{"formula": "Ca₂PdIn₈", "sg": "P4/mmm", "xc": "BEEF-vdW", "net magnetic moment [μB/formula unit]": 0.00}
{"formula": "Ta₅WCrC₅", "sg": "Cm", "xc": "r2SCAN meta-GGA", "net magnetic moment [μB/formula unit]": 0.00}
{"formula": "WSi", "sg": "P2₁3", "xc": "r2SCAN meta-GGA", "net magnetic moment [μB/formula unit]": 0.00}
{"formula": "LaYPd₆", "sg": "P4/mmm", "xc": "r2SCAN meta-GGA", "net magnetic moment [μB/formula unit]": 0.00}
{"formula": "CoCu₂", "sg": "Fm3̄m", "xc": "DFT (PBEsol)", "remark": "another spin order may be lower", "net magnetic moment [μB/formula unit]": 1.59}
{"formula": "Ti3Nb2Mn5", "sg": "R-3m", "xc": "r2SCAN meta-GGA", "net magnetic moment [μB/formula unit]": 2.04}
{"formula": "CdMnO₂", "sg": "P3m1", "xc": "rSCAN", "remark": "not the ground state", "net magnetic moment [μB/formula unit]": 4.91}
{"formula": "MnPt₇", "sg": "Cmmm", "xc": "optPBE-vdW", "remark": "another spin order may be lower", "net magnetic moment [μB/formula unit]": 4.32}
{"formula": "Ba2Sr2ZrW3O6N6", "sg": "Cc", "xc": "r2SCAN+rVV10", "net magnetic moment [μB/formula unit]": 0.00}
{"formula": "GaGeSe", "sg": "P3m1", "xc": "r2SCAN+D4", "net magnetic moment [μB/formula unit]": 0.00}
{"formula": "Cu₃TaNbO₈", "sg": "P1", "xc": "r2SCAN meta-GGA", "remark": "not the ground state", "net magnetic moment [μB/formula unit]": 3.00}
{"formula": "Cs₃Ru₄P₅", "sg": "C2/m", "xc": "r2SCAN meta-GGA", "net magnetic moment [μB/formula unit]": 0.00}
{"formula": "NaSr₆N₃I₄", "sg": "R3̄m", "xc": "r2SCAN+rVV10", "net magnetic moment [μB/formula unit]": 0.00}
{"formula": "Bi₈Rh₈O₂₇", "sg": "R3m", "xc": "r2SCAN meta-GGA", "net magnetic moment [μB/formula unit]": 0.00}
{"formula": "RbAgHfSe₃", "sg": "Cmcm", "xc": "r2SCAN meta-GGA", "net magnetic moment [μB/formula unit]": 0.00}
{"formula": "LuBiO₂Te", "sg": "Cmcm", "xc": "r2SCAN+D4", "net magnetic moment [μB/formula unit]": 0.00}